First-principles data

| Compound | Symmetry | Functional | Result |
|---|---|---|---|
| La2Ag3Al | Cm | r2SCAN | 3p orbital population per Al atom (occupied states) 2.4; normalized first moment of the occupied Al 3p projected density of states about EF -1.91 eV |
| Ca2Zn3GaAl4 | P-4m2 | r2SCAN | Ga NQCC (absolute value) 19.0 MHz; position of the highest-frequency peak in the gallium NQR spectrum 9.50 MHz |